{"formula": "rhombohedral CrSiS3", "sg": "R-3, #148", "case": "temperature: 300, mass of: Cr, mass: 27.0", "xc": "Boltzmann equation in r2SCAN+rVV10, with Cr's mass set to 27", "remark": "without scattering by spins", "r2SCAN Boltzmann-transport lattice thermal conductivity κ_lat at 300 K, averaged over x, y and z, with the mass of one element artificially changed [W/(m K)]": 32.89, "r2SCAN Boltzmann-transport lattice thermal conductivity κ_l along the best-conducting direction at 300 K after mass substitution on one element [W/(m K)]": 47.80, "lattice thermal conductivity along the least conductive direction at 300 K (BTE, r2SCAN, one element's atomic mass modified) [W/(m K)]": 3.06, "κ_lat anisotropy ratio (max/min) at 300 K from the r2SCAN phonon BTE with mass substitution on a single element": 15.61, "direction-averaged κ_L at 300 K without isotope scattering (r2SCAN phonon BTE, modified atomic mass for one element) [W/(m K)]": 33.44, "κ_L along a at 300 K (BTE, r2SCAN, one element's mass modified) [W/(m K)]": 47.80}
{"formula": "tetragonal AlC2P", "sg": "I-42d, #122", "case": "temperature: 300, grain: 20, mass of: Al, mass: 10.8", "xc": "Boltzmann equation in r2SCAN, with Al's mass set to 10.8", "r2SCAN Boltzmann-transport lattice thermal conductivity κ_lat at 300 K, averaged over x, y and z, with the mass of one element artificially changed [W/(m K)]": 288.78, "r2SCAN Boltzmann-transport lattice thermal conductivity κ_l along the best-conducting direction at 300 K after mass substitution on one element [W/(m K)]": 306.81, "lattice thermal conductivity along the least conductive direction at 300 K (BTE, r2SCAN, one element's atomic mass modified) [W/(m K)]": 279.77, "κ_lat anisotropy ratio (max/min) at 300 K from the r2SCAN phonon BTE with mass substitution on a single element": 1.10, "direction-averaged κ_L at 300 K without isotope scattering (r2SCAN phonon BTE, modified atomic mass for one element) [W/(m K)]": 290.90, "r²SCAN BTE mode-averaged phonon linewidth normalized by frequency at 300 K with mass substitution on one element [%]": 0.10}
{"formula": "rhombohedral LiNbO3", "sg": "R3c, #161", "case": "temperature: 300, grain: 50, mass of: Li, mass: 1.0", "xc": "Boltzmann equation in r2SCAN, with Li's mass set to 1", "r2SCAN Boltzmann-transport lattice thermal conductivity κ_lat at 300 K, averaged over x, y and z, with the mass of one element artificially changed [W/(m K)]": 7.93, "r2SCAN Boltzmann-transport lattice thermal conductivity κ_l along the best-conducting direction at 300 K after mass substitution on one element [W/(m K)]": 8.66, "lattice thermal conductivity along the least conductive direction at 300 K (BTE, r2SCAN, one element's atomic mass modified) [W/(m K)]": 7.56, "κ_lat anisotropy ratio (max/min) at 300 K from the r2SCAN phonon BTE with mass substitution on a single element": 1.15, "direction-averaged κ_L at 300 K without isotope scattering (r2SCAN phonon BTE, modified atomic mass for one element) [W/(m K)]": 7.93, "r²SCAN BTE mode-averaged phonon linewidth normalized by frequency at 300 K with mass substitution on one element [%]": 2.72}